DFT results

Compound  Space group  Method  Result
rhombohedral Pb3CdSe4  R-3m, no. 166  GFN1-xTB (tight binding)  cell volume (hexagonal axes) 616.6 Å³; number of formula units Z 3
Mg4Rh5Hg2  I4/mmm  r2SCAN  cell volume 349.6 Å³; number of formula units Z 2; volume per atom 15.89 Å³
tetragonal TiRuO4  P-421m, no. 113  PBEsol  cell volume (Z = 2) 124.0 Å³
orthorhombic KWOF2  I212121, no. 24  r2SCAN+rVV10  cell volume 281.2 Å³; number of atoms in the cell 20
orthorhombic ScFe6Be6  Immm, no. 71  r2SCAN  cell volume 286.5 Å³; number of formula units Z 2
orthorhombic RbKNaF3  Imm2, no. 44  r2SCAN  cell volume 226.5 Å³; number of atoms in the cell 12
cubic PtCuGaAl  F-43m, no. 216  HSE06  cell volume (Z = 4) 223.5 Å³; volume per atom 13.97 Å³
Sc2O3  P-3m1  MACE-MPA-0+D3(BJ) (machine-learned potential)  cell volume (5 atoms) 55.00 Å³
cubic NiAl12  Im-3, no. 204  PBEsol  cell volume 414.7 Å³; number of formula units Z 2
tetragonal ScZnPO  P4/nmm, no. 129  PET-OMAD-S (machine-learned potential)  cell volume 114.9 Å³; number of formula units Z 2; volume per atom 14.36 Å³
PbHg3S4  R3m  MACE-MPA-0 (machine-learned potential)  cell volume (hexagonal axes, 24 atoms) 700.6 Å³; volume per atom 29.19 Å³
Mg4ZrSnO8  F-43m  PBEsol  cell volume (56 atoms) 636.9 Å³